[r²SCAN] orthorhombic V2FeIr3 in Cmmm, orthorhombic (remark: doubtful): B_0 = 261 GPa